InZnLaSe₃ [P2₁/m]
functional: r2SCAN+rVV10
closest Zn–Se contact distance: 2.41 Å
closest La–Se contact distance: 3.01 Å
closest In–Se contact distance: 3.04 Å

POFCl₂ [P2₁/c]
functional: r2SCAN+D3(BJ)
shortest P–X distance (X in the first shell): 1.455 Å
longest P bond length in the first coordination shell: 1.540 Å